Computed values

Formula & Symmetry & Method & Result \\
\hline
BaNiGe & P2$_1$3 & r2SCAN & permittivity at 633 nm (ε1) 2.7; permittivity at 633 nm (ε2) 24 \\
AuNpO5 & C2/m & r2SCAN & electron mass (at 17° from c) 12 m_e; electron mass (along b) 13 m_e; electron mass (at 17° from the normal to the bc plane) 21 m_e \\